DFT results

ScCsSSe (space group R3m, No. 160)
functional: DFT (PBEsol)
remark: doubtful
hole effective mass (harmonic mean over directions): 0.497 m₀

AuCs5SOSe (space group P4mm, No. 99)
functional: HSE06 hybrid DFT
remark: doubtful
hole effective mass (harmonic mean over directions): 2.183 m₀

C3H12AlN (space group R3m, No. 160)
functional: HISS
remark: doubtful
hole effective mass (harmonic mean over directions): 3.695 m₀

HfBaSb2O8 (space group C2/m, No. 12), (001) in-plane biaxial strain of -0.75%
functional: LMBJ
remark: doubtful
hole effective mass (harmonic mean over directions): 5.657 m₀

ordered In0.4Al0.6As0.6P0.4 (space group R3m, No. 160)
functional: optB88-vdW
hole effective mass (harmonic mean over directions): 0.222 m₀

InGaAlPTe3 (space group Cm)
functional: r2SCAN meta-GGA
hole effective mass (harmonic mean over directions): 0.667 m₀
highest Gamma-point phonon wavenumber of the calculated cell: 382.2 cm^-1
mixing energy relative to Ga2AlPTe3 and In2AlPTe3 in the Cm structure: -2.315 meV per atom

BeZn3S2Se2 (space group Cmm2)
functional: DFT (PBEsol)
hole effective mass (harmonic mean over directions): 0.397 m₀
arithmetic mean of the Voigt and Reuss shear moduli: 36.39 GPa
E_Hill: 94.00 GPa
Poisson's ratio ν_H in the Hill approximation: 0.291
aggregate compressional wave velocity V_P: 5.191 km s⁻¹

CuAsSeTe (space group R-3m, No. 166)
functional: rSCAN
hole effective mass (harmonic mean over directions): 0.357 m₀